Formula, Space group, System, Functional, Formation energy with Fermi level at valence band top (charge +3) [eV], Formation energy with Fermi level at valence band top (charge +2) [eV], Formation energy with Fermi level at valence band top (charge +1) [eV], Formation energy with Fermi level at valence band top (charge 0) [eV]
BiIn3S4, Cc, "nickel substitutional on bismuth (NiBi), at the allowed chemical potentials that minimize its formation energy", r2SCAN+rVV10 with HSE06 band edges, -0.48, -0.33, 0.03, 1.22